Co3La (space group P6_3/mmc)
functional: DFT-r2SCAN
total magnetic moment: 0.00 μB/formula unit

VNbC2 (space group P6_3/mmc)
functional: DFT-r2SCAN
magnetic moment: 0.00 μB/formula unit

Ag2Li7As3 (space group P6_3/mcm)
functional: r2SCAN+rVV10
magnetic moment: 0.00 μB per formula unit

CoFeB2 (space group Amm2)
functional: WC
remark: other calculations of this phase find no net moment
total magnetic moment: 0.80 μB per formula unit

Hf4N3 (space group R3m)
functional: OFR2
remark: the magnetic order is undecided
total spin moment: 0.64 μB/formula unit

Ta4Hf4Ba7KO24 (space group P-43m)
functional: DFT-r2SCAN
magnetic moment: 0.00 μB/formula unit

HgTe2O5 (space group P-1)
functional: r2SCAN+rVV10
magnetic moment per formula unit: 0.00 μB

α-PbO (space group P4/nmm)
functional: r2SCAN+rVV10
magnetic moment: 0.00 μB per formula unit

ZnSiO3 (space group R-3)
functional: r2SCAN+rVV10
magnetic moment per formula unit: 0.00 μB

FeMnV2 (space group P4/mmm)
functional: DFT (LDA)
net magnetic moment: 0.50 μB per formula unit

CoCO3 (space group R-3c)
functional: mBJ
remark: not the ground state
magnetic moment: 3.0 μB/formula unit

TlNbOCl4 (space group C2)
functional: r2SCAN+rVV10
magnetic moment: 0.00 μB per formula unit

Mn2SnSe4 (space group Cmmm)
functional: AM05
magnetic moment: 0.00 μB per formula unit

SnNi2Co15 (space group P4/mmm)
functional: DFT-r2SCAN
remark: the magnetic order is undecided
net magnetic moment: 27.7 μB per formula unit

VMn2S3 (space group Immm)
functional: r2SCAN+rVV10
magnetic moment: 0.00 μB/formula unit

Ag3Cl5F (space group P-1)
functional: r2SCAN+rVV10
total magnetic moment: 0.00 μB/formula unit